With r2SCAN+rVV10, we obtain for La3SbS2 (space group Immm) an intraband plasma frequency of 4.30 eV, a r.m.s. Fermi speed of 6.55 ×10⁵ m/s, a product of resistivity and mean free path of 17.8 ×10⁻¹⁶ Ω m², an ωp,min of 3.98 eV, a max. plasma freq. of 4.47 eV and a resistivity–mean free path product along the best axis of 16.6 ×10⁻¹⁶ Ω m². Calculations on vanadium diselenide (VSe2) (space group R3m) (under 0.5 GPa) with PBEsol+DMFT yield a max. long-lived d moment (PM state) of 0.579 Bohr magnetons, a largest instantaneous d-shell magnetic moment of 1.872 Bohr magnetons and a mass enhancement m*/m of 1.601.